DFT results

Within r2SCAN with HSE06 band edges, Cl substituting for O in tetragonal NaI3O8 (space group P-4) (4h site at (0.27, 0.43, 0.79)) is found to have a transition level above valence band (+1/-1) of 2.69 eV and a transition level below conduction band (+1/-1) of 1.96 eV.
Within DFT-r2SCAN, Ba substituting for Ti in non-crystalline O66.67Ti33.33 (site-to-site average) (remark: the same calculation in HSE06 failed its lab check; a learned potential made the glass) is found to have a transition level above valence band (0/-1) of 1.65 eV, a transition level above valence band (-1/-2) of 0.51 eV and a transition level above valence band (0/-2) of 1.08 eV.
Within r2SCAN with HSE06 band edges, Mn substituting for Si in HP2-SiS2 (space group P2_1/c) (on the 4e position, fractional coordinates 0.2, 0.13, 0.66) (remark: further charges may be stable) is found to have a transition level above valence band (0/-1) of 1.75 eV, a transition level below conduction band (0/-1) of 2.12 eV, a transition level above valence band (-1/-2) of 2.87 eV and a transition level below conduction band (-1/-2) of 0.99 eV.
Se on Cd's site in CdBeSe2 (space group Pna21) was studied in DFT-HSE06 (remark: further charges may be stable), where its transition level above valence band (+2/+1) equals 0.08 eV, its transition level below conduction band (+2/+1) equals 2.73 eV, its transition level above valence band (+1/0) equals 0.56 eV, its transition level below conduction band (+1/0) equals 2.25 eV, its transition level above valence band (0/-2) equals 1.81 eV and its transition level below conduction band (0/-2) equals 1.00 eV.
A pair made of the In vacancy and Li substituting for Zn in monoclinic InGaZnO4 (space group P2/m) (modeled as an ordered alloy) was studied in DFT-HSE06 (remark: Li_Zn–v_In(-4) may not be converged; Li_Zn–v_In can rearrange into a lower defect), where its transition level above valence band (-3/-4) equals 2.32 eV and its transition level below conduction band (-3/-4) equals 0.66 eV.
Sb substituting for Sn in orthorhombic Ag2SnSe3 (space group Imm2) was studied in DFT-HSE06, where its transition level above valence band (+1/0) equals 0.03 eV and its transition level below conduction band (+1/0) equals 0.08 eV.
Interstitial Si in clinopyroxene ZnSiO3 was studied in DFT-HSE06, where its transition level above valence band (+4/+2) equals 3.08 eV and its transition level below conduction band (+4/+2) equals 2.46 eV.
Antisite Se on the Sb sublattice in příbramite (CuSbSe2) (space group Pnma) was studied in DFT-HSE06 (remark: further charges may be stable), where its transition level above valence band (+1/-1) equals 0.34 eV and its transition level below conduction band (+1/-1) equals 0.87 eV.
Within r2SCAN with HSE06 band edges, antisite Mg on the In sublattice in tetragonal CuMg2InS4 (space group I-42m) (remark: further charges may be stable) is found to have a transition level above valence band (0/-1) of 0.65 eV and a transition level below conduction band (0/-1) of 1.75 eV.
Within DFT-HSE06, F substituting for O in hafnon (HfSiO4) is found to have a transition level above valence band (+1/-1) of 5.43 eV and a transition level below conduction band (+1/-1) of 1.81 eV.
Interstitial C next to interstitial F in 4H-SiC (space group P63mc) was studied in DFT-r2SCAN, where its transition level above valence band (-1/-2) equals 2.31 eV and its transition level above valence band (-2/-3) equals 2.70 eV.
Interstitial Be in orthorhombic BeSeO3·H2O (space group P2_12_12_1) was studied in DFT-HSE06, where its transition level above valence band (+2/+1) equals 2.57 eV, its transition level below conduction band (+2/+1) equals 4.01 eV, its transition level above valence band (+1/0) equals 2.89 eV, its transition level below conduction band (+1/0) equals 3.69 eV, its transition level above valence band (0/-1) equals 4.38 eV and its transition level below conduction band (0/-1) equals 2.19 eV.
Within r2SCAN with HSE06 band edges, N on O's site in ilmenite-type CuVO3 (space group R-3) is found to have a transition level above valence band (0/-1) of 0.14 eV and a transition level below conduction band (0/-1) of 1.32 eV.
Li on Ca's site in Ca2Sb2O7 (space group Imma) (site 4a at 0 0 0) was studied in DFT-HSE06 (remark: further charges may be stable), where its transition level above valence band (+1/0) equals 0.39 eV, its transition level below conduction band (+1/0) equals 3.39 eV, its transition level above valence band (0/-1) equals 0.78 eV and its transition level below conduction band (0/-1) equals 3.01 eV.
Within DFT-HSE06, Si substituting for B in zincblende BP (remark: further charges may be stable) is found to have a transition level above valence band (+1/0) of 1.91 eV and a transition level below conduction band (+1/0) of 0.06 eV.
Li substituting for Cd in cubic Cd3BeTe4 (space group P-43m) was studied in r2SCAN+rVV10 with HSE06 band edges, where its transition level above valence band (0/-1) equals 0.13 eV and its transition level below conduction band (0/-1) equals 1.97 eV.